Computed values

Na4HF3 (space group Pm-3m) by B1WC → calculated direct gap E_g,dir 6.738 eV
Sn4As6P (space group Cc) by r²SCAN+rVV10 → arsenic 4p occupation number per atom 3.4, As 4p-band center vs. E_F (occupied states) -3.60 eV, phosphorus 3p occupation number per atom 3.2, P 3p-band center vs. E_F (occupied states) -6.05 eV